Simulation summary

According to r2SCAN meta-GGA, ZrTiGe2Sb2 in P4mm, #99 has a total DOS at the Fermi energy calculated with SOC of 0.37 per eV per atom.
At the r2SCAN meta-GGA level, potassium hafnium iridium oxide (K2HfIrO6) in Fm-3m, #225 shows a total DOS at the Fermi energy calculated with SOC of 0.09 per eV per atom and a cohesive energy including spin-orbit coupling of 5.20 eV atom⁻¹.
At the r2SCAN meta-GGA level, PdAuZn2 in P4/mmm shows a total DOS at the Fermi energy calculated with SOC of 0.29 per eV per atom.
At the r2SCAN meta-GGA level, MnHf4N5 in I4/m shows a total DOS at the Fermi energy calculated with SOC of 0.19 per eV per atom and a cohesive energy including spin-orbit coupling of 6.80 eV atom⁻¹.
According to r2SCAN meta-GGA, SrPt2Cu3 in P6/mmm has a total DOS at the Fermi energy calculated with SOC of 0.35 per eV per atom.
At the r2SCAN meta-GGA level, Mg2Ag3Sn2 in Immm shows a total DOS at the Fermi energy calculated with SOC of 0.31 per eV per atom.
At the r2SCAN meta-GGA level, intermetallic Ca2Pt2Ga3Sn in Cm, #8 shows a total DOS at the Fermi energy calculated with SOC of 0.33 per eV per atom.
At the r2SCAN meta-GGA level, intermetallic YPt2Zn9 in I4_1/amd, #141 shows a total DOS at the Fermi energy calculated with SOC of 0.42 per eV per atom and a cohesive energy including spin-orbit coupling of 2.74 eV atom⁻¹.
According to r2SCAN meta-GGA, intermetallic CoRh2Pt5 in Fmmm, #69 has a total DOS at the Fermi energy calculated with SOC of 1.07 per eV per atom and a cohesive energy including spin-orbit coupling of 5.16 eV atom⁻¹.
At the r2SCAN meta-GGA level, intermetallic MgRh6Bi4 in P-6m2, #187 shows a total DOS at the Fermi energy calculated with SOC of 0.54 per eV per atom.
According to r2SCAN meta-GGA, TaCoIr in P63/mmc has a total DOS at the Fermi energy calculated with SOC of 0.58 per eV per atom and a cohesive energy including spin-orbit coupling of 6.62 eV atom⁻¹.
At the r2SCAN+rVV10 level, Ti2TeSe3 in C2/m, #12 shows a total DOS at the Fermi energy calculated with SOC of 0.28 per eV per atom.